| Crystal | Symmetry | Case | Functional | Remark | Result |
|---|---|---|---|---|---|
| tetragonal Zn4CaBa3 | P4/mmm | - | DFT-r2SCAN | - | real dielectric function ε_1(633 nm) -4.8; dielectric loss factor ε″ at 633 nm wavelength 11 |
| a-O45.45Si36.36N18.18 | - | point defect F_{N}, mean over sites | DFT-HSE06 | this method failed its lab check in oxides; a learned potential made the glass; HSE06 spreads holes too much in silica | (+2/0) defect level above the top of the valence band 1.53 eV; (+2/0) defect level below the bottom of the conduction band 3.93 eV |